According to GFN1-xTB (tight binding), trigonal SSe7TaW3 (space group P3m1) has a cell volume of 221.0 Å³, a number of atoms in the cell of 12 and a volume per atom of 18.42 Å³.